Computed values

Task: estimate the BEEF-vdW result for Ni5PtPd4 (C2/m) (remark: another spin order may be lower).
Answer: magnetic moment 5.29 μB/formula unit

Q: What does r2SCAN give for RuCdF6 (R-3)?
A: The magnetic moment is 2.0 μB/formula unit.

Task: estimate the r2SCAN result for Cs2KLaF6 (Fm-3m).
Answer: magnetic moment 0.00 μB/formula unit

Task: estimate the r²SCAN+U+rVV10 result for TlCuMn2Cl6 (C2/c).
Answer: magnetic moment 0.00 μB/formula unit

Task: estimate the r2SCAN result for NbAlPtO6 (P21).
Answer: magnetic moment 0.00 μB/formula unit

Q: What does r2SCAN give for TaUC2 (R-3m)?
A: The magnetic moment is 0.00 μB/formula unit.

Q: What does r²SCAN+rVV10 give for CsGe2Cl5 (Pmn21)?
A: The magnetic moment is 0.00 μB/formula unit.

Task: estimate the r²SCAN+rVV10 result for ScPdKCl6 (P312).
Answer: magnetic moment 0.00 μB/formula unit

Task: estimate the PBE result for BiCs3Te3 (R3c).
Answer: magnetic moment 0.00 μB/formula unit

Q: What does r2SCAN give for Ge3As2O9 (P63/m)?
A: The magnetic moment is 0.00 μB/formula unit.

Task: estimate the r2SCAN result for CoMgAs (Pnma).
Answer: magnetic moment 0.00 μB/formula unit

Task: estimate the r²SCAN+U result for UMn2O6 (C2/m).
Answer: magnetic moment 0.00 μB/formula unit

Q: What does r²SCAN+U give for Mg3MnO8B2 (C2/m)?
A: The magnetic moment is 3.00 μB/formula unit.

Task: estimate the r2SCAN result for YBa2O4 (I4/mmm).
Answer: magnetic moment 1.00 μB/formula unit

Task: estimate the r²SCAN+rVV10 result for Sr4Bi2O (I4mm).
Answer: magnetic moment 0.00 μB/formula unit

Q: What does r²SCAN+rVV10 give for MgK2SiS4 (P21)?
A: The magnetic moment is 0.00 μB/formula unit.

Q: What does r²SCAN+rVV10 give for stannite-type ZnCu2SiTe4?
A: The magnetic moment is 0.00 μB/formula unit.

Q: What does r2SCAN give for Mo3Re2B4C3 (P-6m2)?
A: The magnetic moment is 0.00 μB/formula unit.

Task: estimate the r2SCAN result for Ni3Y (R-3m).
Answer: magnetic moment 0.66 μB/formula unit

Q: What does HSE06 give for BaSiAs2 (I-42d)?
A: The magnetic moment is 0.00 μB/formula unit.

Task: estimate the HSE06 result for SnZnAsP (I212121).
Answer: magnetic moment 0.00 μB/formula unit

Q: What does PBEsol give for Hf3Ir3Ge2Si (P-62m)?
A: The magnetic moment is 0.00 μB/formula unit.

Task: estimate the BLYP result for MnPSe3 (R-3) (remark: it relaxed far from the starting structure; in its own antiferromagnetic order).
Answer: magnetic moment 0.00 μB/formula unit

Task: estimate the PBEsol result for NaCuPS4 (I-4) (remark: doubtful: the smearing may have much effect on the result; another spin order may be lower).
Answer: magnetic moment 0.79 μB/formula unit